According to the learned potential PET-MAD, at its own relaxed structure and not DFT's, CaCu<sub>4</sub>O<sub>3</sub> (P-4m2) has a volume V after geometry optimisation with a machine-learned force field of 20.75 Å^3/atom, a formation energy ΔE<sub>f</sub> with structures relaxed and evaluated by a machine-learned interatomic potential of -0.769 eV atom⁻¹ and an energy relative to competing phases from a machine-learning potential at its own optimized geometries of 425 meV/atom.
At the the learned potential PET-MAD, at its own relaxed structure and not DFT's level, CNb<sub>2</sub>S (P-1) shows a volume V after geometry optimisation with a machine-learned force field of 15.17 Å^3/atom, a formation energy ΔE<sub>f</sub> with structures relaxed and evaluated by a machine-learned interatomic potential of -0.697 eV atom⁻¹ and an energy relative to competing phases from a machine-learning potential at its own optimized geometries of 262 meV/atom.